{"formula": "Cu3Ga2Sr2", "sg": "C2/m", "xc": "r²SCAN", "bulk modulus [GPa]": 55}
{"formula": "Al7Fe5Sc", "sg": "Imm2", "xc": "r²SCAN", "bulk modulus [GPa]": 128}
{"formula": "Cr5Ir", "sg": "P4/mmm", "xc": "MACE-MPA-0 (machine-learned potential)", "bulk modulus [GPa]": 202}
{"formula": "C11H20N2O3", "sg": "P1", "xc": "r2SCAN+rVV10", "bulk modulus [GPa]": 14}